Crystal, Symmetry, Case, Functional, Remark, Result, measured
SrCl2, -, "Sr migration by the vacancy mechanism, fluorite-type, charge -2", CCSD(T) embedded in RPA+, not checked against measurements, migration energy for a nearest-neighbour jump of 4.95 Å 1.70 eV, -
Cmcm BaPdS2(110) on C2/m Ga2O3(100), -, -, r²SCAN+rVV10 with HSE06 band edges, -, valence-band offset (film minus the substrate) 3.36 eV; conduction-band offset (film minus the substrate) 0.39 eV, -
AuZr₂C, R3̄m, -, r²SCAN+SOC, -, enthalpy of formation -0.81 eV per atom, -
In₂Ag₃Sr, P6₃/mmc, -, r²SCAN, -, volume 24.0 Å^3/atom, -
LuNbO₄(010) (C2/c) contacted by Ni₂Ge(100) (Pnma), -, -, r²SCAN+rVV10 with HSE06 band edges, this method failed a lab check: a barrier's change between two metals on one substrate, electron Schottky barrier 0.622 eV; hole Schottky barrier 4.58 eV, -
HfO2, Pca21, Al on Hf's site next to Y on Hf's site, HSE, shallow levels aren't counted, minimum stable charge -2 e, -
Sn₂AuBaGe, I4mm, -, r²SCAN, -, V_zz at the Ba nucleus 3.09 ×10²¹ V/m²; EFG asymmetry parameter η at the Ba site 0.00; magnitude of the Ba quadrupole coupling constant 17.6 MHz; highest pure quadrupole resonance frequency of barium 8.82 MHz; V_zz at the Sn nucleus -14.4 ×10²¹ V/m²; EFG asymmetry parameter η at the Sn site 0.84, -
Ga₂SbS₄, P4/nnc, conduction electrons, r²SCAN+SOC, -, thermopower at 900 K for a doping level of 1e+18 cm⁻³ -741 μV K⁻¹; thermopower at 900 K for a doping level of 1e+19 cm⁻³ -543 μV K⁻¹; thermopower at 900 K for a doping level of 1e+20 cm⁻³ -344 μV K⁻¹; thermopower at 900 K for a doping level of 1e+21 cm⁻³ -141 μV K⁻¹, -
ScSeS, P2₁, -, r²SCAN, -, nearest-neighbour Sc–S distance 2.51 Å; shortest Se–Se distance 2.59 Å, -
Bi₆In₁₂Ag, R3̄, -, r²SCAN+rVV10, -, nearest-neighbour Ag–Bi distance 2.92 Å; shortest In–In distance 3.04 Å, -
CoAsO₄, C2/m, -, HSE06+D3(BJ), -, lowest Γ-point phonon frequency excluding acoustic modes (imaginary reported as negative) 253.0 cm-1, -
Pd₃Rh₂V₃, Immm, -, r²SCAN, -, maximum spin moment within an atomic sphere 1.90 Bohr magnetons, -
PbLiRbBr₄, P2₁/m, -, r²SCAN shifted to the HSE06 gap+SOC, -, n_b(589 nm) 1.99; refractive index at 589 nm in a direction 32° from the a axis 2.07; index of refraction at 589 nm for light polarized 12° from the c-axis 2.11, -
V₂AuPdS₄, P3̄m1, -, r²SCAN, -, B_0 88 GPa, -
MnMg₃O₄, Cmmm, -, r²SCAN+U, -, enthalpy of formation -2.76 eV per atom, -
CrInCs₂Cl₆, Fm3̄m, -, r²SCAN+SOC, -, Cr orbital moment for magnetization along [1 1 1̄] -0.018 Bohr magnetons; Cr orbital moment for magnetization along [1 1̄ 0] -0.018 Bohr magnetons, -
Ac2FeCrO6, P4/mmm, -, r²SCAN+U, -, enthalpy of formation -3.01 eV per atom, -
ZrSe₂/WS₂ heterobilayer, -, -, HSE06 with r²SCAN's spin-orbit shift, -, calculated band gap of the bottom layer 2.044 eV; calculated band gap of the top layer 1.075 eV, -
Sb6O7(SO4)2, Ccc2, -, r²SCAN, -, energy above the hull (EAH) 0.0 meV atom⁻¹; E_coh per atom 4.21 eV per atom; crystal density 5.04 g/cm^3; formation energy per atom including spin-orbit coupling -1.424 eV per atom, -
GaN(0001)/YGe interface, -, -, r²SCAN, -, interfacial energy γ 1.04 J/m^2, -
HfTe₂S₆, C2/m, -, r²SCAN+rVV10, -, energy above the hull (EAH) 82 meV atom⁻¹; E_coh per atom 3.89 eV per atom; crystal density 4.75 g/cm^3; formation energy per atom including spin-orbit coupling -0.526 eV per atom, -
cobalt disulfide (CoS₂), P6₃/mmc, -, r²SCAN, -, B_0 109 GPa, "CoS2 (cattierite, Pa-3): bulk modulus = 118.3 GPa (single crystal, isothermal, linear P-V fit to 3.6 GPa, static compression)"
Ir₂CaGe₂, I4/mmm, -, r²SCAN, -, average linear coefficient of thermal expansion (CTE) at 100 K 6.4 ×10⁻⁶ K⁻¹; average linear coefficient of thermal expansion (CTE) at 200 K 8.9 ×10⁻⁶ K⁻¹; average linear coefficient of thermal expansion (CTE) at 300 K 9.5 ×10⁻⁶ K⁻¹; average linear coefficient of thermal expansion (CTE) at 400 K 9.7 ×10⁻⁶ K⁻¹; average linear coefficient of thermal expansion (CTE) at 500 K 9.8 ×10⁻⁶ K⁻¹; average linear coefficient of thermal expansion (CTE) at 700 K 9.9 ×10⁻⁶ K⁻¹, -
Ta₂W₆Cr₃, C2/m, -, r²SCAN, -, enthalpy of formation 0.14 eV per atom, -
InCo₄Ge₆, I4̄2m, (001) surface, RPBE, -, N adsorption energy (RPBE) 0.85 eV, -
Mo₂GdCsO₈, P2/c, -, r²SCAN, -, electron mass parallel to the b-axis 2.3 m_e; electron mass parallel to the c-axis 2.4 m_e; m_e* along a 26 m_e, -
CaPbTe2, P4/mmm, -, HSE, -, crystal density 6.196 g/cm^3; average nearest-neighbour interatomic distance 3.228 Å; a-axis length 4.566 Å; c 6.460 Å; mean bond length between the Pb site and its 6 nearest neighbours 3.229 Å, -
Im-3m Ta(110) on Pnma CaZrO3(001), -, -, r²SCAN+rVV10, -, shortest interatomic distance across the interface 1.96 Å; interface dipole (ID) 1.98 eV, -
InKTe, Pnma, (001) surface, r²SCAN, perhaps lowered by a distortion, γ_surf 0.23 J/m^2, -
NpCa₂RbBr₈, P2/m, -, r²SCAN+rVV10 shifted to the HSE06 gap, -, index of refraction at 589 nm for light polarized 19° from the c-axis 1.73; n_b(589 nm) 1.75; refractive index at 589 nm in a direction 19° from the a axis 1.77, -
Hf5RhSb2, I4/mcm, -, r²SCAN, -, plasma frequency ω_p 2.35 eV; Fermi velocity v_F (rms) 2.20 ×10⁵ m/s; product of electrical resistivity ρ and carrier mean free path λ 21.7 ×10⁻¹⁶ Ω m²; lowest plasma frequency ω_p 2.24 eV; largest intraband plasma frequency 2.57 eV; figure of merit ρλ along the optimal transport axis 19.3 ×10⁻¹⁶ Ω m², -
Zn₅Ag₂Pd, I4/mmm, -, r²SCAN, -, plasma frequency ω_p 8.08 eV; Fermi velocity v_F (rms) 11.8 ×10⁵ m/s; product of electrical resistivity ρ and carrier mean free path λ 9.24 ×10⁻¹⁶ Ω m²; lowest plasma frequency ω_p 7.37 eV; largest intraband plasma frequency 8.41 eV; figure of merit ρλ along the optimal transport axis 8.73 ×10⁻¹⁶ Ω m², -